Calculated properties

a ZnSiAsP(102) slab (No. 24) (slab: large) was studied in the study of adsorption in HSE06 (starting from r²SCAN's structures), where its adsorption energy E_ads of O at the HSE06 level equals 0.20 eV, its adsorption energy E_ads of S at the HSE06 level equals -0.33 eV and its E_ads(O) − E_ads(S) (HSE06) equals 0.529 eV.